DFT results

- tetragonal NaAcS2 (space group #141): r²SCAN+rVV10 unit-cell volume (16 atoms) 435.8 Å³